Computed values

When K2NiF4-type Ca2SiO4 in I4/mmm (at 16 GPa) is calculated with DFT (LDA), the direction-averaged hole mass m_h (harmonic mean) is 1.034 m_0.

We ran hybrid DFT (HSE06) on wolframite-type MgMoO4 in P2/c, no. 13 (remark: doubtful) and found that its direction-averaged hole mass m_h (harmonic mean) is 2.304 m_0.

When Ba2H2O2BrCl in P3m1 (1 + 1 superlattice) is calculated with DFT (PBEsol) (remark: doubtful), the direction-averaged hole mass m_h (harmonic mean) is 3.522 m_0.

When CsS3Cl in R3m is calculated with AM05 (remark: doubtful), the direction-averaged hole mass m_h (harmonic mean) is 7.180 m_0.

We ran r2SCAN+D3(BJ)-ATM on MgCdZn2Se3S in Cm, no. 8 and found that its direction-averaged hole mass m_h (harmonic mean) is 0.412 m_0 and its excess enthalpy over a mechanical mixture of I-42m MgCdZn2Se4 and I-42m MgCdZn2S4 is 3.658 meV atom⁻¹.

We ran DFT (PBEsol) on K2MoF5 in P4/mmm (remark: not the ground state; doubtful) and found that its direction-averaged hole mass m_h (harmonic mean) is 2.502 m_0.

We ran SCAN on a sheet of Hg6TeS3Se2 (+0.8% biaxial strain in its plane) and found that its direction-averaged hole mass m_h (harmonic mean) is 0.243 m_0.

We ran DFT (PBEsol) on Sc2S2Se in Immm and found that its direction-averaged hole mass m_h (harmonic mean) is 0.309 m_0, its G_Hill is 36.38 GPa, its isotropic Young's modulus in the Voigt–Reuss–Hill (VRH) scheme is 90.44 GPa, its ν (Hill average) is 0.243 and its polycrystalline longitudinal elastic wave velocity v_l is 5.517 km/s.

We ran DFT (LDA) on Rb2TeCl4Br2 in I4/mmm and found that its direction-averaged hole mass m_h (harmonic mean) is 1.470 m_0.

When Cd2Hg2S3Se in Pm, no. 6 is calculated with rSCAN (remark: doubtful), the direction-averaged hole mass m_h (harmonic mean) is 0.138 m_0.

When CsPbSb in P6_3mc, no. 186 is calculated with DFT (r2SCAN), the direction-averaged hole mass m_h (harmonic mean) is 0.343 m_0.

When YAgSe2 in P3m1, no. 156 is calculated with DFT (PBEsol), the direction-averaged hole mass m_h (harmonic mean) is 0.396 m_0, the G_Hill is 15.53 GPa, the isotropic Young's modulus in the Voigt–Reuss–Hill (VRH) scheme is 43.05 GPa, the c11 is 96.60 GPa and the c12 is 48.44 GPa.

When YCd2AsO6 in R3, no. 146 is calculated with MGGAC, the direction-averaged hole mass m_h (harmonic mean) is 2.814 m_0.

When CsSn2Br5 in I4/mcm, no. 140 (+1.5% uniaxial strain along [110]) is calculated with DFT (PBEsol) (remark: doubtful), the direction-averaged hole mass m_h (harmonic mean) is 1.634 m_0.

When Cs2LiSb in F-43m, no. 216 is calculated with MVS, the direction-averaged hole mass m_h (harmonic mean) is 0.907 m_0.

Experiment gives unstrained SiC (4H, P63mc) a hole mass of 1 m_e (300 K). We ran DFT (r2SCAN) on 33R-SiC (-1.2% biaxial strain in the (10-10) plane) and found that its direction-averaged hole mass m_h (harmonic mean) is 0.580 m_0, its E_strain is 5.547 meV atom⁻¹ and its half-trace of the in-plane stress tensor (compression negative) is -7.211 GPa.

We ran WC on CsLiZnSe2 in I-4m2, no. 119 and found that its direction-averaged hole mass m_h (harmonic mean) is 0.527 m_0.

We ran DFT (PBEsol) on Lu4Te3S3 in Pm, no. 6 and found that its direction-averaged hole mass m_h (harmonic mean) is 0.297 m_0, its G_Hill is 21.53 GPa, its isotropic Young's modulus in the Voigt–Reuss–Hill (VRH) scheme is 54.41 GPa, its highest Γ-point phonon frequency of the simulation cell is 296.4 cm⁻¹, its ν (Hill average) is 0.264 and its polycrystalline longitudinal elastic wave velocity v_l is 3.083 km/s.

When In4SeS3 in Cm, no. 8 is calculated with SCAN+rVV10 (remark: doubtful: the cell isn't fully relaxed), the direction-averaged hole mass m_h (harmonic mean) is 0.288 m_0.

When CdZnTe2 in Pna2_1, no. 33 (-1.2% uniaxial strain along [001]) is calculated with DFT (r2SCAN), the direction-averaged hole mass m_h (harmonic mean) is 0.241 m_0, the E_strain is 1.125 meV atom⁻¹ and the applied uniaxial stress (σ > 0 for tension) is -0.855 GPa.

When Pb2MgSeTe2 in I4/mmm, no. 139 is calculated with DFT (r2SCAN), the direction-averaged hole mass m_h (harmonic mean) is 0.155 m_0.

When Mg2Cd2HgTe5 in Cm, no. 8 is calculated with DFT (PBEsol), the direction-averaged hole mass m_h (harmonic mean) is 0.225 m_0.

We ran DFT (PBEsol) on an ultrathin sheet of ScSbSe3 (+0.8% biaxial strain in its plane) and found that its direction-averaged hole mass m_h (harmonic mean) is 0.374 m_0, its E_strain is 0.853 meV atom⁻¹ and its average in-plane stress (tensile positive) is 0.758 N/m.

We ran DFT (r2SCAN) on Zr2TiSiO8 in Pm, no. 6 and found that its direction-averaged hole mass m_h (harmonic mean) is 1.533 m_0.